Calculated properties

r²SCAN+D4 run on tetragonal Mg2ZnCdIn2 (P-4m2) finished: unit cell volume = 137.9 Å³, number of atoms in the cell = 6
r²SCAN run on V8NiPd (Cmmm) finished: unit cell volume (Z = 2) = 263.0 Å³
PET-OMat-S+D3(BJ) (machine-learned potential) run on monoclinic Li6S2HI (C2) finished: unit cell volume = 340.0 Å³, number of atoms in the cell = 20, volume per atom = 17.00 Å³
vdW-DF-cx run on hexagonal molybdenum monophosphide (P63/mmc) finished: unit cell volume (Z = 2) = 69.61 Å³
PBEsol run on monoclinic CrAu5 (Pm) finished: unit cell volume = 99.77 Å³, number of formula units Z = 1
r²SCAN run on hexagonal Ca3Sb2P (P-62m) finished: unit cell volume (12 atoms) = 357.0 Å³
PBEsol run on MgRuAgSi (F-43m) finished: unit cell volume = 229.1 Å³, number of atoms in the cell = 16
SCAN run on cubic Ti2RuRh (Fm-3m) finished: unit cell volume = 229.0 Å³, number of formula units Z = 4
r²SCAN run on PoAlGaTe4 (I-4) finished: unit cell volume = 472.9 Å³, number of formula units Z = 2, volume per atom = 33.78 Å³
PBEsol run on Cs4RbCuSb2 (R-3m) finished: unit cell volume (hexagonal axes, 24 atoms) = 1013 Å³
r²SCAN run on monoclinic Pt4Pd4ZnAg (C2/m) finished: unit cell volume (20 atoms) = 302.1 Å³
PBEsol run on orthorhombic LaHfNO2 (Pmma) finished: unit cell volume = 138.1 Å³, number of formula units Z = 2, volume per atom = 13.81 Å³
PET-OMAD-S (machine-learned potential) run on ScGaN2 (P3m1) finished: unit cell volume = 51.07 Å³, number of formula units Z = 1
SevenNet-l3i5 (machine-learned potential) run on monoclinic Rb2Ag2ThO4 (C2/m) finished: unit cell volume = 366.2 Å³, number of atoms in the cell = 18
PET-OMat-S (machine-learned potential) run on cubic LiNi3 (Pm-3m) finished: unit cell volume = 42.87 Å³, number of atoms in the cell = 4
r²SCAN run on EuGe2-type calcium disilicide finished: unit cell volume = 64.23 Å³, number of formula units Z = 1, volume per atom = 21.41 Å³
r²SCAN+rVV10 run on monoclinic trizinc diantimonide (C2/m) finished: unit cell volume (Z = 4) = 494.2 Å³, volume per atom = 24.71 Å³
r²SCAN run on rhombohedral NaReF6 (R-3m) finished: unit cell volume (hexagonal axes) = 321.3 Å³, number of atoms in the cell = 24
PET-OMat-S (machine-learned potential) run on HfZrPtAl (F-43m) finished: unit cell volume = 294.8 Å³, number of atoms in the cell = 16
BEEF-vdW run on rhombohedral ZnIn4N4S (R3m) finished: unit cell volume (hexagonal axes, Z = 3) = 512.1 Å³, volume per atom = 17.07 Å³
LDA run on rhombohedral CsRhF6 (R-3) finished: unit cell volume (hexagonal axes) = 360.8 Å³, number of atoms in the cell = 24
PBEsol run on triclinic Ga4PAs2Sb (P1) finished: unit cell volume = 187.1 Å³, number of formula units Z = 1
PET-OMAD-S (machine-learned potential) run on monoclinic Rb2SnZn2Te4 (C2/m) finished: unit cell volume (18 atoms) = 595.6 Å³
r²SCAN run on In8Ga6MoSiF32 (C2/m) finished: unit cell volume (Z = 2) = 1535 Å³